Within r2SCAN meta-GGA, NbPtGe (#62) is found to have a shear elastic modulus of 57.1 GPa, an elastic modulus of 157 GPa, a Poisson ratio (ν) of 0.37, a mass density of 12.5 g/cc, a bulk modulus B of 203 GPa and a universal anisotropy index (5G_V/GR + KV/KR − 6) of 0.48.
Within r2SCAN meta-GGA, Fe4IrAl5 (#47) is found to have an average volume per atom of 13 Å3/atom.
Ca3GeO4Cl2 (#62) was studied in r²SCAN shifted to the HSE06 gap, where its na(589 nm) equals 1.76, its index of refraction along b at a wavelength of 589 nm equals 1.75 and its nc(589 nm) equals 1.76.
Within r²SCAN+U, BaMn(CO3)F2 (#176) is found to have a separation of the two highest valence bands in the VBM spin channel of 0.00 eV.
Within r²SCAN+rVV10, SbBO3 (#14) (600 K) is found to have a median mean free path of heat-carrying phonons of 3.3 nm, a median vg (heat carriers) of 2.3 km s⁻¹ and a median τ of heat-carrying phonons of 1.7 ps.
C5H11Cl2N3 (#4) was studied in r²SCAN+rVV10, where its enthalpy of formation equals -0.3 eV atom⁻¹.
RhBr3 (#12) (600 K) was studied in r²SCAN+rVV10, where its median phonon group velocity (heat-carrying modes, minimum-κ direction) equals 1.1 km s⁻¹ and its κ-weighted median phonon lifetime for transport along the least conductive direction equals 16 ps.
Ba2GeBi5 (#107) was studied in r²SCAN+rVV10, where its Ba 5d PDOS at EF (states/eV/Ba atom) equals 0.43, its Ge 4s PDOS at EF (states/eV/Ge atom) equals 0.047, its Ge 4p PDOS at EF (states/eV/Ge atom) equals 0.41, its Bi 6s PDOS at EF (states/eV/Bi atom) equals 0.058 and its Bi 6p PDOS at EF (states/eV/Bi atom) equals 0.67.
Within DFT (PBEsol), MgScPtAu (#216) (lattice fixed to that of MgScPtCu) is found to have a wavenumber of the lowest-lying optical phonon at the Brillouin zone centre (negative if imaginary) of 87.46 cm^-1.
NbRhPdAu (#119) was studied in r2SCAN meta-GGA, where its average volume per atom equals 16 Å3/atom.
LiAgCrO4 (#82) ([001] axis strained uniaxially by +1.2%) was studied in PBEsol+DMFT, where its maximum PM-phase persistent d-shell moment equals 0.000 μ_B and its largest instantaneous d-electron local moment equals 1.688 μ_B.
Within r²SCAN+rVV10, a (010)-oriented Ca3Pd2Bi3 surface (#63) is found to have a work function of 3.3 eV.
Within r2SCAN meta-GGA, L12 Co3Pd is found to have a calculated band gap of 0.0 eV.
Within r2SCAN meta-GGA, LaZr (#57) is found to have a N(EF) of 1.21 per eV per atom.
Within optB88-vdW, HfSb2 (#129) is found to have an electronic density of states near the Fermi level (within about 0.2 eV) of 0.389 states/eV per atom.
HfCrCo (#74) was studied in r2SCAN meta-GGA, where its electronic density of states N(EF) with SO coupling equals 0.69 per eV per atom and its spin-orbit-corrected cohesive energy E_coh equals 4.82 eV atom⁻¹.
Within r2SCAN meta-GGA, a (01-15)-oriented GdCuO2 surface (#166) (top layer half a plane of Cu, then GdO2, from the bulk band edges) is found to have a VBM depth below vacuum of 4.5 eV.
Fm-3m ThGe(100) on C2/m NbAs2(10-1) was studied in r²SCAN+rVV10, where its work per unit area to separate the interface into two free surfaces equals 1.50 J/m^2, its minimum interfacial distance equals 2.40 Å and its contact potential difference Φ(ThGe) − Φ(NbAs2) equals -1.19 eV.
RaSnO3 (#221) was studied in HSE06 hybrid DFT, where its calculated band gap equals 2.0 eV.
Within DFT (PBEsol), ordered Cu2Zn0.5Cd0.5SnS4 (#5) (+1% (001) biaxial strain) is found to have an average volume per atom of 20 Å3/atom.
Electrons in Sn2Sb2Te4S (P-3m1) was studied in r²SCAN+SOC (remark: The undoped crystal's own electrons and holes change the coefficient by 10 μV/K or more up to 10¹⁸ per cm³ at 300 K, up to 10¹⁹ at 600 K and up to 10²⁰ at 900 K, and the second set's often at heavier doping and lower temperature too. Those values, of which some even have their sign reversed, hang on the gap, and on giving electrons and holes the same relaxation time. r2SCAN usually makes a gap too narrow. HSE06 gives these bands a gap of 0.11 eV), where its thermopower at 300 K for a doping level of 1e+18 cm⁻³ equals -174 uV/K, its thermopower at 300 K for a doping level of 1e+19 cm⁻³ equals -123 uV/K and its thermopower at 300 K for a doping level of 1e+20 cm⁻³ equals -88 uV/K.
Within r2SCAN meta-GGA, Pt12CuIn3 (#123) is found to have a L* (CIELAB colour) of 84, an a* value of 0.00, a b* of 4 and a CIELAB chroma of 4.
AlO(NO3) (#61) was studied in r²SCAN+rVV10, where its enthalpy of formation equals -1.5 eV atom⁻¹.
A neutral native Al interstitial in ordered AlP0.125As0.625Sb0.25 (#6) (supercell size: 48 atoms) was studied in RS-DDH, where its highest spin moment of any atom equals 0.010 μ_B.